First-principles data

With LDA, we obtain for CuAu-ordered In0.5Ga0.5Sb in P-4m2 an energy of mixing ΔE_mix (reference states: InSb and GaSb, both in space group F-43m) of 14.02 meV atom⁻¹.